Task: estimate the r2SCAN+U result for CaNi₂FeP₃O₁₂ (Imma, no. 74).
Answer: magnetic moment 0.00 μB per formula unit

Task: estimate the r2SCAN+rVV10 result for Pb(SCN)₂ (lead thiocyanate) (C2/c, no. 15).
Answer: magnetic moment 0.00 μB per formula unit

Task: estimate the DFT (r2SCAN) result for CrPd2Au6 (C2/m).
Answer: magnetic moment 0.00 μB per formula unit

Task: estimate the optB86b-vdW result for FeCoSn4 (I422) (remark: other calculations of this phase find no net moment).
Answer: magnetic moment 0.79 μB per formula unit

Task: estimate the DFT (r2SCAN) result for Mn3Fe6Co2Ni4 (P-1) (remark: another spin order may be lower).
Answer: magnetic moment 33.40 μB per formula unit

Task: estimate the r2SCAN+rVV10 result for thallium indium fluoride (TlInF₂) (C2/c, no. 15).
Answer: magnetic moment 0.00 μB per formula unit

Task: estimate the r2SCAN+rVV10 result for intermetallic Pt₃Be₄ (I4/mmm, no. 139).
Answer: magnetic moment 0.00 μB per formula unit

Q: What does r2SCAN+U give for manganese scandium oxide (MnSc₂O₄) (Fd-3m, no. 227)?
A: The magnetic moment is 0.00 μB per formula unit.

Task: estimate the r2SCAN+U result for Mn₂O₃ (manganese(III) oxide) (Pmmn, no. 59).
Answer: magnetic moment 0.00 μB per formula unit

Task: estimate the DFT (r2SCAN) result for nickel thorium nitride (NiTh₃N₂) (Cmcm, no. 63).
Answer: magnetic moment 0.00 μB per formula unit

Q: What does DFT (r2SCAN) give for Mg5CrNi2O8 (P4/mmm) (remark: another spin order may be lower)?
A: The magnetic moment is 7.20 μB per formula unit.

Q: What does optB88-vdW give for USi₃ (uranium trisilicide) (Pm-3m, no. 221)?
A: The magnetic moment is 0.00 μB per formula unit.

Q: What does r2SCAN+rVV10 give for In2SnTe (P4/nmm)?
A: The magnetic moment is 0.00 μB per formula unit.

Q: What does hybrid DFT (HSE06) give for Ca₆Ge₂Se₃S₅ (R3m, no. 160)?
A: The magnetic moment is 0.00 μB per formula unit.

Q: What does DFT (r2SCAN) give for cesium potassium copper oxide (Cs₂KCuO₂) (P4₂/mnm, no. 136)?
A: The magnetic moment is 0.00 μB per formula unit.

Task: estimate the rMS-RPBEl result for intermetallic Zr₄CrMn₃ (P4/mmm, no. 123) (remark: another spin order may be lower).
Answer: magnetic moment 3.53 μB per formula unit